First-principles data

MnCo3Ga4 (P4/mmm, #123), uniaxial [001] strain of +1% by GGA-PBEsol => lowest zone-center optical phonon frequency (negative if imaginary) 90.90 cm-1
Bi2O3 (P21/c, #14), valence-band holes by r2SCAN + SOC => maximum power factor divided by relaxation time at 300 K 7.6 ×10¹⁰ W/(m K² s), maximum power factor divided by relaxation time at 600 K 12 ×10¹⁰ W/(m K² s), maximum power factor divided by relaxation time at 900 K 12 ×10¹⁰ W/(m K² s)
KLiPaS3 (Cmcm, #63) by r²SCAN => magnitude of CQ(Li) 0.047 MHz, highest NQR transition frequency for Li 0.026 MHz
Rb2YbCl4 (I4/mmm) by r²SCAN => formation enthalpy -2.42 eV atom⁻¹
BaGe(AsO4)2 (C2/m, #12) by r²SCAN => u_rms(As) along a at 298 K 0.074 Å, r.m.s. amplitude of vibration of arsenic parallel to the b axis at 298 K 0.066 Å, u_rms of As along c at 298 K 0.071 Å, u_rms(O) along a at 298 K 0.100 Å, r.m.s. amplitude of vibration of oxygen parallel to the b axis at 298 K 0.107 Å, u_rms of O along c at 298 K 0.094 Å
InAlB2P4 (P3m1, #156) by HSE => calculated band gap 0.46 eV
Y2AuGe (Amm2, #38), (111)-oriented surface by the study of adsorption in HSE06 (starting from r2SCAN's structures) => E_ads(O) from HSE06 -1.594 eV
GaAl4PSb4 (R3m, #160) by HLE16 => average electron effective mass 0.11 m₀
La2SiAs (Cmcm, #63) by r2SCAN+rVV10 => C11 133 GPa, C12 46.3 GPa, C13 58.7 GPa, C22 108 GPa, C23 27.5 GPa, C33 123 GPa
hexagonal LiPd(10-11)/cubic PtAl(100) by r2SCAN+rVV10 => work of separation 2.53 J/m2, shortest film–substrate distance 2.43 Å, interfacial contact potential -0.88 eV
LiGaAs2O7 (C2) by r²SCAN => ρ 4.52 g/cm3 [observed: LiGaAs2O7 (monoclinic): density 4.543 g/cm³ (X-ray density from lattice parameters)]
ZnSiAsP (Cc, #9) by r2SCAN + SOC => ni(900 K) 1.1e+16 per cm³
HgInPSe (R3m, #160), (11-20)-oriented surface, top layer HgInPSe, then HgInPSe by r2SCAN+rVV10 => surface energy σ 0.55 J/m2
YPdPt4 (F-43m, #216) by r²SCAN => volume 17.4 Å3/atom
Li3Mn2FeO6 (C2/m, #12) by r2SCAN+U => nearest-neighbour Mn–O distance 1.89 Å, nearest-neighbour Fe–O distance 1.96 Å, nearest-neighbour Li–O distance 2.03 Å
K2PtTe2 (Immm, #71) by r2SCAN+rVV10 => number of electrons in occupied 5p states per Te atom 4.7, occupied Te 5p band center relative to the valence band maximum -2.27 eV
MnNiPd2 (P4/mmm, #123) by r²SCAN => real part of the dielectric constant at a wavelength of 633 nm 1.8, imaginary permittivity ε″ at 633 nm 21
CdZnS2 (Pna21, #33), (010)-oriented surface, 11.9 Å thin film by vdW-DF2 (remark: doubtful: it includes the strain energy of another functional's geometry) => surface energy σ 0.44 J/m2
BaTaNO2 (P4mm, #99) by SCAN => volume 14.3 Å3/atom
BiMgVO5 (P21/c), at 300 K by r²SCAN => median mean free path Λ of thermal energy carriers 50 nm, thermal-conductivity-weighted median phonon group velocity 2.5 km/s, median τ of heat-carrying phonons 18 ps
Nb2Co3Zn (P63/mmc, #194) by r²SCAN => electronic DOS at the Fermi energy 0.90 per eV per atom
CuGePSe (Pca21, #29) by r²SCAN => net spin moment 0.00 μB per atom
TaAsO4 (Pc, #7) by r2SCAN shifted to the HSE06 gap => n(589 nm) at 28° from c 2.14, index of refraction for b-polarized light (589 nm) 2.20, refractive index for 589 nm light polarised at an angle of 39° to the a-axis 2.29
Zn2Fe3In6VO18 (P-62m, #189) by r2SCAN+U => ρ 6.22 g/cm3, ΔE vs. competing phases 6 meV per atom